Calculated properties

DFT-HSE06 predicts that RaTiTeO6 (P-31c, no. 163) has a calculated least direct gap of 4.06 eV, a calculated band gap with spin-orbit coupling of 3.99 eV and a calculated least direct gap with spin-orbit coupling of 3.99 eV.
DFT-r2SCAN gives TaMo2 (P-3m1) a shear modulus of 100 GPa and a Young's modulus of 266 GPa.